DFT results

Formula & Theory & Conduction band step from AlAs₀.₅Sb₀.₅ to InP [eV] & Valence band step from InP to AlAs₀.₅Sb₀.₅ [eV] & Calculated energy gap of AlAs₀.₅Sb₀.₅ [eV] & Calculated energy gap of InP [eV] \\
\hline
AlAsSb (Sb content 50%)/InP heterostructure, coherently strained to (001)-oriented InP & HSE06 + SOC & -0.621 & 0.439 & 1.566 & 1.384 \\